Calculated properties

rock-salt LaSe (Fm-3m) by r²SCAN+rVV10, quasi-harmonic to first order -> mean linear thermal expansion at 300 K by r2SCAN 10.1 10⁻⁶/K, mean linear thermal expansion from 300 to 1000 K by r2SCAN 10.6 10⁻⁶/K, mean Grüneisen parameter at 300 K by r2SCAN 1.57, thermal pressure coefficient at 300 K by r2SCAN 2.26 MPa/K
NdLi5B16O28 (P1) by r²SCAN, quasi-harmonic to first order -> mean linear thermal expansion at 300 K by r2SCAN 7.6 10⁻⁶/K, mean linear thermal expansion from 300 to 1000 K by r2SCAN 9.7 10⁻⁶/K, mean Grüneisen parameter at 300 K by r2SCAN 0.52, thermal pressure coefficient at 300 K by r2SCAN 1.17 MPa/K
anti-K2NiF4-type Ca4As2O by r²SCAN, quasi-harmonic to first order -> mean linear thermal expansion at 300 K by r2SCAN 16.0 10⁻⁶/K, mean linear thermal expansion from 300 to 1000 K by r2SCAN 16.8 10⁻⁶/K, mean Grüneisen parameter at 300 K by r2SCAN 1.75, thermal pressure coefficient at 300 K by r2SCAN 2.94 MPa/K
NiTaB2 (Pnma) by r²SCAN, quasi-harmonic to first order -> mean linear thermal expansion at 300 K by r2SCAN 6.3 10⁻⁶/K, mean linear thermal expansion from 300 to 1000 K by r2SCAN 7.7 10⁻⁶/K, mean Grüneisen parameter at 300 K by r2SCAN 1.74, thermal pressure coefficient at 300 K by r2SCAN 5.56 MPa/K
Al3B4N (Cm) by r²SCAN, quasi-harmonic to first order -> mean linear thermal expansion at 300 K by r2SCAN 5.8 10⁻⁶/K, mean linear thermal expansion from 300 to 1000 K by r2SCAN 8.2 10⁻⁶/K, mean Grüneisen parameter at 300 K by r2SCAN 1.11
FeSr2Si2O7 (P-421m) by r²SCAN, quasi-harmonic to first order -> mean linear thermal expansion at 300 K by r2SCAN 8.5 10⁻⁶/K, mean linear thermal expansion from 300 to 1000 K by r2SCAN 9.7 10⁻⁶/K, mean Grüneisen parameter at 300 K by r2SCAN 1.10, thermal pressure coefficient at 300 K by r2SCAN 2.31 MPa/K
CuKTe (P63/mmc) by r²SCAN+rVV10, quasi-harmonic to first order -> mean linear thermal expansion at 300 K by r2SCAN 20.8 10⁻⁶/K, mean Grüneisen parameter at 300 K by r2SCAN 1.30, thermal pressure coefficient at 300 K by r2SCAN 1.86 MPa/K
NaCl-type SrS by r²SCAN, quasi-harmonic to first order -> mean linear thermal expansion at 300 K by r2SCAN 13.0 10⁻⁶/K, mean linear thermal expansion from 300 to 1000 K by r2SCAN 13.6 10⁻⁶/K, mean Grüneisen parameter at 300 K by r2SCAN 1.42; vs experiment: linear thermal expansion coefficient = 14 10⁻⁶/K (rock salt, 298 K)
BaTb2NiO5 (Immm) by r²SCAN, quasi-harmonic to first order -> mean linear thermal expansion at 300 K by r2SCAN 11.3 10⁻⁶/K, mean linear thermal expansion from 300 to 1000 K by r2SCAN 12.5 10⁻⁶/K, mean Grüneisen parameter at 300 K by r2SCAN 1.93, thermal pressure coefficient at 300 K by r2SCAN 4.86 MPa/K
NaLaS2 (R-3m) by r²SCAN, quasi-harmonic to first order -> mean linear thermal expansion at 300 K by r2SCAN 19.3 10⁻⁶/K, mean Grüneisen parameter at 300 K by r2SCAN 1.46, thermal pressure coefficient at 300 K by r2SCAN 2.22 MPa/K
rock-salt LaSb (Fm-3m) by r²SCAN+rVV10, quasi-harmonic to first order -> mean linear thermal expansion at 300 K by r2SCAN 9.4 10⁻⁶/K, mean linear thermal expansion from 300 to 1000 K by r2SCAN 9.5 10⁻⁶/K, mean Grüneisen parameter at 300 K by r2SCAN 1.37
Ga2Er (P6/mmm) by r²SCAN, quasi-harmonic to first order -> mean linear thermal expansion at 300 K by r2SCAN 13.1 10⁻⁶/K, mean linear thermal expansion from 300 to 1000 K by r2SCAN 13.4 10⁻⁶/K, mean Grüneisen parameter at 300 K by r2SCAN 1.60, thermal pressure coefficient at 300 K by r2SCAN 3.16 MPa/K